DFT results

compound & symmetry & case & theory & transition level above valence band (+1/0) [eV] & transition level below conduction band (+1/0) [eV] & transition level above valence band (0/-1) [eV] & transition level below conduction band (0/-1) [eV] \\
\hline
trigonal CaAs$_2$O$_6$ & P$\bar{3}$1m & Mo-for-As substitution & HSE & 2.80 & 2.91 & 4.50 & 1.21 \\